Calculated properties

formula	symmetry	method	resistivity times mean free path along worst axis [×10⁻¹⁶ Ω m²]
Pd2Ag3Au	P-3m1	DFT-r2SCAN	13.4